Calculated properties

Calculations on Ag$_3$Sb deposited on c-BN (001) with r²SCAN yield an interface energy of 5.08 J/m².
Calculations on ZrNi$_2$Si$_2$ deposited on GaN (10$\bar{1}$0) with r²SCAN yield an interface energy of 1.58 J/m².
With r²SCAN, we obtain for C$_{49}$-TiSi$_2$ deposited on GaSb (110) an interface energy of 0.83 J/m².
Calculations on AuPb$_2$ deposited on GaN (0001) with r²SCAN yield an interface energy of 1.44 J/m².
With r²SCAN, we obtain for LaIr$_2$ deposited on BeTe (110) an interface energy of -0.19 J/m².
With r²SCAN, we obtain for ZrN deposited on InP (110) an interface energy of 1.49 J/m².
Calculations on Rh$_2$Si deposited on InGaP$_2$ (110) with r²SCAN yield an interface energy of 0.53 J/m².
With r²SCAN, we obtain for ScZn deposited on ZnO (10$\bar{1}$0) an interface energy of -3.47 J/m².